Calculated properties

| Crystal | Symmetry | Functional | CIE 1976 lightness | Redness (a*) | b* value | Chroma (C*_ab) |
|---|---|---|---|---|---|---|
| Fe2Co3 | R-3m | DFT (r2SCAN) | 75 | 4 | -2 | 4 |
| TiCoCuZn | F-43m | DFT (r2SCAN) | 76 | 1 | 2 | 2 |
| AcPd4Cd | F-43m | DFT (r2SCAN) | 81 | 0.00 | 1 | 1 |
| ThRu2Si2 | I4/mmm | DFT (r2SCAN) | 72 | 0.00 | 4 | 4 |